Within PET-OMat-S (machine-learned potential), CaC2-type yttrium dicarbide (-2% biaxial strain in the (001) plane) is found to have an E_strained − E_unstrained of 8.944 meV/atom and an avg. in-plane stress (+ = tension) of -5.451 GPa.

Zn2(TeO3)F2 (Pnma) was studied in r²SCAN, where its frequency of the strongest IR mode equals 678 cm^-1, its highest infrared intensity among the vibrational modes equals 662 km/mol, its sum of IR intensities equals 3522 km/mol and its highest polar LO phonon frequency equals 781 cm^-1.